DFT results

formula & space group & method & Se–O nearest-neighbor distance [Å] & Al–O nearest-neighbor distance [Å] & Cs–O nearest-neighbor distance [Å] \\
\hline
CsAlSe2O8 & C2/m, monoclinic & r2SCAN meta-GGA & 1.61 & 1.87 & 3.10 \\